rock-salt ZrAs, spin-orbit: if heavy; isotropic Eliashberg theory in r2SCAN; superconducting temperature by isotropic Eliashberg theory in r2SCAN, with any correction for spin-orbit coupling 7.1 K
C15 TaBe2, spin-orbit: if heavy; Eliashberg theory (on r2SCAN's linear response, with PBEsol's spin-orbit correction); superconducting temperature by isotropic Eliashberg theory in r2SCAN, with any correction for spin-orbit coupling 0.0 K; superconducting temperature by anisotropic Eliashberg theory in r2SCAN, with any correction for spin-orbit coupling 0.0 K; electron-phonon coupling λ in r2SCAN, with any correction for spin-orbit coupling 0.30; logarithmic mean energy of the phonons that couple in r2SCAN, with any correction for spin-orbit coupling 23.4 meV; Sommerfeld coefficient γ in r2SCAN, with any correction for spin-orbit coupling 3.68 mJ/(mol K²); product of λ and the phonons' mean square energy in r2SCAN, with any correction for spin-orbit coupling 385 meV²